vdW-DF3-opt2 predicts that cubic Laves phase yttrium dialuminide has a unit cell volume of 480.7 Å³ and a number of formula units Z of 8.

r²SCAN gives SnZnAg in C2/m, No. 12 a conventional cell volume of 241.3 Å³ and a number of atoms in the cell of 12.

rigid-ion Morse (force field) gives cotunnite-type zirconia in Pnma, No. 62 a unit cell volume (Z = 4) of 124.7 Å³ and a volume per atom of 10.39 Å³.

HSE gives sodium metaphosphate in P2_12_12_1, No. 19 a unit cell volume (20 atoms) of 273.2 Å³ and a volume per atom of 13.66 Å³.